DFT results

crystal & symmetry & method & remark & total spin moment per formula unit [μB] \\
\hline
monoclinic MnReS$_4$ & P2/m, No. 10 & LAK & another spin order may be lower & 0.98 \\
wurtzite AlN & P63mc & HSE06+D3 & - & 0.00 \\
tetragonal Y$_2$Bi$_4$O$_8$Te & P4/mmm, No. 123 & r2SCAN+rVV10 & - & 0.00 \\
orthorhombic MnAl(AsO$_4$)$_2$ & P2$_1$2$_1$2, No. 18 & hybrid DFT (HSE06) & - & 4.00 \\
tetragonal HfZr$_2$Sb & I$\bar{4}$, No. 82 & DFT (r2SCAN) & - & 0.00 \\
monoclinic ScTa$_2$C$_3$ & C2/m, No. 12 & DFT (r2SCAN) & - & 0.00 \\
rhombohedral KCrSSe & R3m, No. 160 & DFT-PBE & - & 3.0 \\
trigonal Nb$_3$Mn$_5$Co$_3$Al & P3m1, No. 156 & DFT (r2SCAN) & - & 0.00 \\
orthorhombic LuPtSi$_2$ & Immm, No. 71 & DFT-PBE & - & 0.00 \\
monoclinic ZnN$_2$H$_4$Te & P2$_1$, No. 4 & r2SCAN+rVV10 & - & 0.00 \\
monoclinic TlNiAsO$_4$ & C2/c, No. 15 & DFT (r2SCAN) & - & 0.00 \\
cubic Bi$_2$Zr$_2$O$_7$ & Fd$\bar{3}$m, No. 227 & DFT (r2SCAN) & - & 0.00 \\
AgCuHgGeS4 & I-4 & r2SCAN+rVV10 & - & 0.00 \\
rhombohedral CdIrF$_6$ & R$\bar{3}$, No. 148 & DFT (r2SCAN) & - & 1.00 \\
rhombohedral La$_2$NiTiO$_6$ & R$\bar{3}$, No. 148 & DFT-PBEsol & not the ground state & 2.0 \\
triclinic CuCoBr$_2$I$_2$ & P1, No. 1 & DFT (LDA) & - & 0.00 \\
CaMgGe2 & I4/mmm & DFT (r2SCAN) & - & 0.00 \\
tetragonal Cs$_2$AgMnTe$_4$ & I$\bar{4}$m2, No. 119 & r2SCAN+rVV10 & - & 0.00 \\
monoclinic La$_4$PdO$_7$ & C2/m, No. 12 & DFT-PBE & - & 0.00 \\
monoclinic HfZrCrN$_3$ & C2, No. 5 & hybrid DFT (HSE06) & another spin order may be lower & 2.84 \\
triclinic Ir$_3$O$_7$ & P$\bar{1}$, No. 2 & DFT (r2SCAN) & the magnetic order is undecided & 0.55 \\
monoclinic Li$_2$Er$_2$B$_2$TeO$_{10}$ & P2$_1$/c, No. 14 & DFT (r2SCAN) & 4f moments left out & 0.00 \\
Y2Co2Cu & Immm & hybrid DFT (HSE06) & doubtful: the cell isn't fully relaxed; other calculations of this phase find no net moment & 2.41 \\
tetragonal SrPd$_2$Zn$_2$ & I4/mmm, No. 139 & DFT (r2SCAN) & - & 0.00 \\
rhombohedral CaIrO$_3$ & R$\bar{3}$, No. 148 & PBEsol+SOC & - & 0.43 \\
tetragonal CrRu$_2$Ga$_2$ & I4/mmm, No. 139 & DFT-PBEsol & another spin order may be lower & 2.01 \\
orthorhombic ZnTcO$_3$F$_3$ & Pmn2$_1$, No. 31 & DFT (r2SCAN) & - & 0.00 \\
trigonal CsRb$_2$LuNb$_2$O$_8$ & P$\bar{3}$m1, No. 164 & DFT (r2SCAN) & - & 0.00 \\
Cs2Ba9Se9 & I4/mmm & DFT (r2SCAN) & - & 0.82 \\
tetragonal La$_5$RuTe$_4$ & I4/m, No. 87 & r2SCAN+rVV10 & - & 0.00 \\
LuYSnI2 & P2/m & DFT (r2SCAN) & - & 0.00 \\
tetragonal In$_4$AsSe$_3$ & I4/mmm, No. 139 & r2SCAN+rVV10 & - & 0.00 \\